Simulation summary

| compound | space group | method | result |
|---|---|---|---|
| Ca3N4 | P-1, No. 2 | r²SCAN | conventional cell volume (Z = 2) 215.5 Å³ |
| CoO2Tl | P2_1/m, No. 11 | r2SCAN+U | conventional cell volume 119.8 Å³; number of atoms in the cell 8 |
| AgCuF2 | Pmma, No. 51 | r²SCAN | volume of the conventional unit cell 99.78 Å³; number of formula units Z 2 |
| CrIr2 | C2/m, No. 12 | HSE | unit cell volume 83.13 Å³; number of atoms in the cell 6 |